Computed values

[DFT-PBE] Au₆CsRbS₄ [Cm]: unit cell volume = 735.8 Å³, number of formula units Z = 2
[DFT-PBE] La2Ni2I [P-6m2]: unit cell volume = 131.9 Å³, number of formula units Z = 1, volume per atom = 26.38 Å³
[MACE-MPA-0 (machine-learned potential)] Ge₃N₄ [I4̄3d]: unit cell volume = 329.9 Å³, number of atoms in the cell = 28
[DFT-r2SCAN] CoNb₂O₆ [P4₂/mnm]: unit cell volume = 205.0 Å³, number of atoms in the cell = 18, volume per atom = 11.39 Å³
[DFT-r2SCAN] CoIrTi₆ [Pm3̄]: unit cell volume (Z = 1) = 122.4 Å³
[r2SCAN+rVV10] I₄In₂LiTl [P2/m]: unit cell volume = 303.6 Å³, number of atoms in the cell = 8
[DFT-PBEsol] BiMn₃ [Cmcm]: unit cell volume = 241.1 Å³, number of atoms in the cell = 16
[optB88-vdW] CuNiRu [I4mm]: unit cell volume (Z = 2) = 74.06 Å³
[DFT (LDA)] Al3Ga5N8 [Pmm2]: unit cell volume = 192.0 Å³, number of formula units Z = 1
[r2SCAN+rVV10] CdO₂ [Pnnm]: unit cell volume (6 atoms) = 75.24 Å³
[DFT-PBEsol] ZrTe [P63mc]: unit cell volume (4 atoms) = 108.4 Å³, volume per atom = 27.11 Å³
[MACE-MPA-0 (machine-learned potential)] Eu₂Ge₆PdPt [Amm2]: unit cell volume (Z = 2) = 415.2 Å³
[DFT-r2SCAN] TlSn2SbO8 [Cmmm]: unit cell volume = 299.5 Å³, number of atoms in the cell = 24, volume per atom = 12.48 Å³
[PBEsol+D3(BJ)] Ca3AlO [Pm-3m]: unit cell volume (Z = 1) = 105.2 Å³
[DFT-r2SCAN] As₃Ca₂Mo₃ [P6̄m2]: unit cell volume = 335.4 Å³, number of atoms in the cell = 16, volume per atom = 20.96 Å³
[DFT-r2SCAN] P₃Pd₂Zr₂ [C2/m]: unit cell volume (Z = 4) = 470.1 Å³, volume per atom = 16.79 Å³
[DFT-HSE06] As₂Cd [I4₁22]: unit cell volume (12 atoms) = 305.5 Å³
[DFT-r2SCAN] CrVSe3 [R-3]: unit cell volume (hexagonal axes) = 605.1 Å³, number of formula units Z = 6
[PET-MAD-S 1.6 (machine-learned potential)] Ca₃SrZn₂ [P4mm]: unit cell volume = 191.9 Å³, number of formula units Z = 1
[HSE06+D3] Cl₂S₂Sn [P2₁/c]: unit cell volume (Z = 2) = 233.1 Å³
[vdW-DF2] B2 GaNi: unit cell volume = 27.52 Å³, number of atoms in the cell = 2, volume per atom = 13.76 Å³
[DFT (LDA)] SbVO4 [I41/amd]: unit cell volume (Z = 4) = 321.5 Å³, volume per atom = 13.40 Å³
[DFT-r2SCAN] Ge₃La₂Ni [P6/mmm]: unit cell volume (12 atoms) = 266.6 Å³
[DFT-PBEsol] Co₃Cu₅ [P2/m]: unit cell volume (Z = 1) = 87.86 Å³
[DFT (LDA)] Al₃InN₃P [Pm]: unit cell volume (Z = 1) = 107.2 Å³
[DFT (LDA)] Au₅GeSb [P4/mmm]: unit cell volume = 129.1 Å³, number of formula units Z = 1
[DFT-r2SCAN] In₂Li [Cmcm]: unit cell volume (Z = 4) = 271.2 Å³
[DFT-PBEsol] Pd₄PtSe [C2/m]: unit cell volume = 179.9 Å³, number of formula units Z = 2
[DFT-PBEsol] Al₂AsIn₂PSb₂ [Cm]: unit cell volume (16 atoms) = 443.3 Å³
[B3LYP] vacancy-ordered double perovskite Br₆Rb₂Sn: unit cell volume = 1386 Å³, number of atoms in the cell = 36
[DFT-PBEsol] AgAlSe₂ [P4₂/m]: unit cell volume = 224.6 Å³, number of atoms in the cell = 8
[DFT-r2SCAN] B2 W₀.₅Mo₀.₅: unit cell volume (2 atoms) = 31.53 Å³